## Dy4PdGa12 [Im-3m], neutral Pd vacancy, Pd-rich
r2SCAN results
ΔEf without atomic relaxation: 3.08 eV
change in the non-4f part of the net moment: 0.0 μ_B

## La₂Ir₂O₇ (lanthanum iridium oxide) [Fd3̄m, cubic], neutral O vacancy (VO), site 48f at 0.42 0.12 0.12, O-rich
r2SCAN results
ΔEf without atomic relaxation: 4.40 eV
ΔM_tot: 3 μ_B